Computed values

Task: estimate the HSE06 with spin–orbit coupling result for Sr5Bi3F (space group I4/mcm).
Answer: thermopower S (undoped, a direction, 300 K) 32 μV K⁻¹, thermopower S (undoped, a direction, 600 K) 60 μV K⁻¹, thermopower S (undoped, a direction, 900 K) 71 μV K⁻¹, thermopower S (undoped, c direction, 300 K) -122 μV K⁻¹, thermopower S (undoped, c direction, 600 K) -152 μV K⁻¹ and thermopower S (undoped, c direction, 900 K) -175 μV K⁻¹

Q: What does r2SCAN with spin–orbit coupling give for Ge2LaLi (space group #62) (remark: The undoped crystal's own electrons and holes change the coefficient by 10 μV/K or more up to 10²¹ per cm³ at 300 K, up to 10²¹ at 600 K and up to 10²¹ at 900 K, and the second set's often at heavier doping and lower temperature too. Those values, of which some even have their sign reversed, hang on the overlap, and on giving electrons and holes the same relaxation time. r2SCAN can close a real gap. HSE06 gives these bands no gap)?
A: The thermopower S (undoped, c direction, 300 K) is 6 μV K⁻¹, the thermopower S (undoped, c direction, 600 K) is 8 μV K⁻¹ and the thermopower S (undoped, c direction, 900 K) is 0 μV K⁻¹.

Q: What does HSE06 with spin–orbit coupling give for AsBePSn (space group #24)?
A: The intrinsic Seebeck coefficient at 900 K is 3 μV K⁻¹.

Task: estimate the HSE06 with spin–orbit coupling result for La2STe2 (space group #36).
Answer: thermopower S (undoped, a direction, 900 K) -587 μV K⁻¹, intrinsic Sbb(900 K) -642 μV K⁻¹ and thermopower S (undoped, c direction, 900 K) -295 μV K⁻¹